compound	symmetry	case	functional	remark	result
WMoS₄	#187	-	r2SCAN+rVV10	-	ΔH_f -0.95 eV atom⁻¹
Sr₂FeScAsO₃	#129	-	HSE06 hybrid DFT	-	calculated band gap E_g 1.32 eV
W₂VB₄	#71	-	r2SCAN meta-GGA	-	lowest zone-center optical phonon frequency (negative if imaginary) 147.4 cm⁻¹
Sr₃CaSn₄O₁₂	#6	-	r2SCAN meta-GGA	-	hole mass m_h at 15 degrees from [101] 2.1 m₀; effective mass of holes in the b direction 2.4 m₀; hole mass m_h at 15 degrees from [101̄] 3.5 m₀
SrSnSi₃O₉	#188	Si vacancy (V_Si)	r2SCAN with HSE06 band edges	-	number of unpaired electrons per defect of charge -4 0.00
Sn₂P₂S₆	#14	p-type conduction	HSE06 + spin-orbit coupling	-	maximum power factor per unit relaxation time (PF/τ) at 300 K 14 ×10¹⁰ W/(m K² s); maximum power factor per unit relaxation time (PF/τ) at 600 K 28 ×10¹⁰ W/(m K² s); maximum power factor per unit relaxation time (PF/τ) at 900 K 34 ×10¹⁰ W/(m K² s)
P4/nmm ZrS(001) on P-1 HfZrO4(001) [baddeleyite (001)]	-	-	r2SCAN+rVV10	this method failed a lab check: work of separation	interfacial work of separation 1.88 J/m2
(1 0 0)-oriented TbCo₄B₄ surface	#137	outermost layer B, subsurface half a plane of Co and TbCo₂B₂	r2SCAN meta-GGA	-	azimuthally averaged tensile surface stress 1.0 N/m
Pd₅Zn₂In	#55	-	r2SCAN meta-GGA	-	N(E_F) 0.25 per eV per atom
SrCaMg2Co2Ga4	P4/mmm	-	GGA-PBEsol	-	electronic DOS in a window of about ±0.4 eV centered on the Fermi energy 0.595 states/eV per atom; spin polarization near E_F 1.38 %; maximum spin magnetic moment on a single atom 0.183 Bohr magnetons
Nb4Se3S5	Cm	-	DFT-LDA	-	electronic DOS in a window of about ±0.4 eV centered on the Fermi energy 0.555 states/eV per atom
NiPdTe₂	#2	-	r2SCAN meta-GGA	-	average volume per atom 22.2 Å³ per atom